Computed values

We ran r²SCAN on Hf6Fe5Ir (Cmmm, orthorhombic) and found that its unit cell volume (24 atoms) is 380.6 Å³.
We ran GGA-PBEsol on Pt5Al3 (Pbam, orthorhombic) and found that its volume of the conventional unit cell (Z = 2) is 230.2 Å³.
When Hg2TeS (Cm, monoclinic) is calculated with Stillinger-Weber (force field), the unit-cell volume is 696.8 Å³, the number of atoms in the cell is 24 and the volume per atom is 29.03 Å³.
When HfTa3Si2 (Fmm2, orthorhombic) is calculated with r²SCAN, the cell volume V is 396.8 Å³ and the number of atoms in the cell is 24.
When SrLuCuS3 (Cmcm) is calculated with r2SCAN+rVV10, the cell volume (Z = 4) is 498.7 Å³ and the volume per atom is 20.78 Å³.
We ran vdW-DF-cx on Ir4Tl4AlB (C2/m, monoclinic) and found that its unit-cell volume (Z = 2) is 355.6 Å³.
When Tl3InF4 (I4mm, tetragonal) is calculated with rVV10, the unit cell volume is 338.3 Å³ and the number of formula units Z is 2.
We ran r²SCAN on La2NiPt4Sb3 (P-4m2, tetragonal) and found that its volume of the unit cell (10 atoms) is 216.2 Å³.
We ran r2SCAN+rVV10 on Sr2(O2)F2 (C2/m, monoclinic) and found that its cell volume V is 185.9 Å³, its number of atoms in the cell is 12 and its volume per atom is 15.49 Å³.
When ZrSc7As4 (I-42m, tetragonal) is calculated with r²SCAN, the cell volume (24 atoms) is 477.8 Å³.
We ran r²SCAN on W2Ta3 (Fmmm, orthorhombic) and found that its conventional cell volume (20 atoms) is 341.3 Å³.
We ran r²SCAN on SrZn2InGa (Imm2, orthorhombic) and found that its unit cell volume is 218.8 Å³ and its number of formula units Z is 2.
We ran GGA-PBEsol on GeSn7 (P-43m) and found that its unit cell volume is 264.7 Å³ and its number of atoms in the cell is 8.
We ran GGA-PBEsol on Ag3AsS4 (I-42m) and found that its unit cell volume (16 atoms) is 350.8 Å³ and its volume per atom is 21.92 Å³.
We ran revPBE on SiC (Imm2, orthorhombic) and found that its unit cell volume (20 atoms) is 217.7 Å³.
We ran r2SCAN+rVV10 on Sr2AuBi2 (C2/m, monoclinic) and found that its volume of the conventional unit cell (20 atoms) is 631.2 Å³.
We ran r²SCAN on InSiO3 (P-31m, trigonal) and found that its unit cell volume is 133.4 Å³ and its number of atoms in the cell is 10.
When Rh2NiInB (P4/mmm, tetragonal) is calculated with HSE, the cell volume (5 atoms) is 64.99 Å³.
We ran PET-OMat-S (machine-learned potential) on Zn3S2Te (I-4m2, tetragonal) and found that its unit cell volume is 277.5 Å³, its number of atoms in the cell is 12 and its volume per atom is 23.13 Å³.
When MgVRu2 (P4/mmm) is calculated with GGA-PBEsol, the unit-cell volume (4 atoms) is 55.61 Å³.
When RbKCuAuCl2Br4 (I-4m2) is calculated with MACE-MPA-0+D3(BJ) (machine-learned potential), the unit-cell volume is 591.5 Å³ and the number of atoms in the cell is 20.
When Pb5SSe4 (I4/mmm, tetragonal) is calculated with MACE-MPA-0 (machine-learned potential), the conventional cell volume is 593.3 Å³ and the number of atoms in the cell is 20.
We ran MACE-MPA-0 (machine-learned potential) on Li3Zn2 (R-3m, rhombohedral) and found that its unit-cell volume (hexagonal axes, 15 atoms) is 229.5 Å³.
We ran PET-OMAD-S (machine-learned potential) on Cs2GeBrI5 (I4mm, tetragonal) and found that its cell volume V is 703.3 Å³ and its number of formula units Z is 2.
We ran PET-OMAD-S+D3(BJ) (machine-learned potential) on Zn2Ga2S5 (P-3m1, trigonal) and found that its conventional cell volume is 164.4 Å³ and its number of atoms in the cell is 9.
We ran LDA on Heusler TiRu2Al (Fm-3m, cubic) and found that its unit cell volume (Z = 4) is 215.0 Å³.
When rock-salt NaBr (Fm-3m) is calculated with PET-OMAD-S (machine-learned potential), the volume of the unit cell is 208.9 Å³ and the number of formula units Z is 4.
We ran r²SCAN on ErCu2In (Fm-3m) and found that its unit-cell volume (Z = 4) is 279.2 Å³.
When In3B2Sb5 (I-4m2, tetragonal) is calculated with GGA-PBEsol, the cell volume V (20 atoms) is 541.3 Å³ and the volume per atom is 27.07 Å³.
We ran r²SCAN on Ni3Si (Fm-3m, cubic) and found that its unit cell volume (Z = 4) is 167.7 Å³.
We ran r2SCAN+U on Co7O2(AsO6)(AsO4) (Imma) and found that its cell volume (84 atoms) is 899.6 Å³.
When Mg2TiPb (P4/mmm, tetragonal) is calculated with GGA-PBEsol, the cell volume is 80.82 Å³ and the number of formula units Z is 1.